LaTa2Al4 (#139) was studied in r2SCAN, where its DOS at the Fermi level (SOC included) equals 0.64 per eV per atom and its SOC-corrected cohesive energy equals 5.10 eV atom⁻¹. Within r2SCAN, Ta3Ir (#223) is found to have a DOS at the Fermi level (SOC included) of 0.29 per eV per atom and a SOC-corrected cohesive energy of 7.80 eV atom⁻¹. Within r2SCAN, Hf2AlBi3 (#115) is found to have a DOS at the Fermi level (SOC included) of 0.32 per eV per atom. Pd5Pt2Cu4 (#12) was studied in r2SCAN, where its DOS at the Fermi level (SOC included) equals 0.97 per eV per atom. BaIrP (#64) was studied in r2SCAN, where its DOS at the Fermi level (SOC included) equals 0.32 per eV per atom. AgAu2Zn4 (#11) was studied in r2SCAN, where its DOS at the Fermi level (SOC included) equals 0.22 per eV per atom. SnIr3Te5 (P2/m) was studied in r2SCAN, where its DOS at the Fermi level (SOC included) equals 0.43 per eV per atom. SrTaNbIr2 (#119) was studied in r2SCAN, where its DOS at the Fermi level (SOC included) equals 0.57 per eV per atom. Within r2SCAN, Hf3FeRh2 (#123) is found to have a DOS at the Fermi level (SOC included) of 0.65 per eV per atom and a SOC-corrected cohesive energy of 6.20 eV atom⁻¹. Within r2SCAN, CoPt7 (#225) is found to have a DOS at the Fermi level (SOC included) of 0.96 per eV per atom and a SOC-corrected cohesive energy of 5.16 eV atom⁻¹. CoRh6Ir (P4/mmm) was studied in r2SCAN, where its DOS at the Fermi level (SOC included) equals 0.97 per eV per atom and its SOC-corrected cohesive energy equals 5.32 eV atom⁻¹. Within r2SCAN+rVV10, BiSb4S8 (F-43m) is found to have a DOS at the Fermi level (SOC included) of 0.72 per eV per atom.